First-principles data

Sc$_{4}$GeBiSe$_{2}$ (P2/m) was studied in r²SCAN, where its electrons per atom (filled shells, Sc 3d) equals 1.8, its band centre from the Fermi level (filled shells, Sc 3d) equals -2.76 eV, its electrons per atom (filled shells, Ge 4s) equals 1.5, its band centre from the Fermi level (filled shells, Ge 4s) equals -8.64 eV, its electrons per atom (filled shells, Ge 4p) equals 3.4 and its band centre from the Fermi level (filled shells, Ge 4p) equals -2.14 eV.
Within r²SCAN, Zn$_{8}$Ag$_{2}$Cu (C2/m) is found to have a formation energy of -0.02 eV per atom.
Within r2SCAN+U, PaMnRbO$_{5}$ (Cc) is found to have an effective density of valence states at 300 K of 3.1e+20 per cm³, a distance to the next valence band of its spin of 0.15 eV and a distance to the valence top of the other spin of 1.15 eV.
Within Meep, on r2SCAN with the gap of HSE06, CdCu$_{2}$O$_{4}$ (I4$_{1}$/a) is found to have a wire-grid extinction ratio at 193 nm of 14.5 dB and a wire-grid transmittance at 193 nm of 30 %.